First-principles data

Within r2SCAN, LiScGe2O6 (C2/c) is found to have a density of 4.12 g/cm^3, a decomposition energy (negative if stable) of 8 meV/atom and an E_coh per atom of 5.47 eV per atom.

MgIn2Se4 (magnesium indium selenide) (Imma) was studied in r2SCAN+rVV10, where its density equals 5.31 g/cm^3, its decomposition energy (negative if stable) equals 10 meV/atom and its E_coh per atom equals 3.47 eV per atom.

Within r2SCAN+rVV10, Cs3(OH)3·2H2O (Amm2) is found to have a density of 3.94 g/cm^3, a decomposition energy (negative if stable) of 12 meV/atom and an E_coh per atom of 3.55 eV per atom.

Within PBEsol, Ag3OI (Pm-3m) is found to have a density of 8.261 g/cm^3, a mean NN distance of 2.460 Å, a lattice constant a of 4.543 Å and an avg. NN distance at the Ag site (2 neighbors) of 2.272 Å.

Within r2SCAN+U, La8Mn3Fe4O24 (R-3) is found to have a density of 6.58 g/cm^3.

Within r2SCAN, La2NiPd5 (P4/mmm) is found to have a density of 9.99 g/cm^3, a decomposition energy (negative if stable) of 82 meV/atom, an E_coh per atom of 4.78 eV per atom and a density of states at the Fermi energy of 0.28 per eV per atom.

Li2IrSn (F-43m) was studied in r2SCAN, where its density equals 8.89 g/cm^3, its E_coh per atom equals 3.81 eV per atom and its density of states at the Fermi energy equals 0.37 per eV per atom.

Within r2SCAN, SmMgTl (P-62m) is found to have a density of 7.98 g/cm^3, a decomposition energy (negative if stable) of -134 meV/atom and a density of states at the Fermi energy of 0.10 per eV per atom.